At the HISS level, MgY2GaO (P4/mmm, tetragonal) shows a D(E) averaged from about 0.2 eV below to about 0.2 eV above E_F of 0.497 states/eV per atom.